Calculated properties

chalcopyrite CuBSe2 by DFT (PBEsol) => volume of the unit cell (Z = 4) 266.1 Å³, volume per atom 16.63 Å³
Li2InGaSe4 (I-4) by r²SCAN+D3(BJ)-ATM => volume of the unit cell 390.2 Å³, number of formula units Z 2
Cu2AlInS4 (C2) by HSE06 hybrid DFT => volume of the unit cell 321.3 Å³, number of atoms in the cell 16
Pt2IrO6 (Pnnm) by r2SCAN meta-GGA => volume of the unit cell 193.1 Å³, number of atoms in the cell 18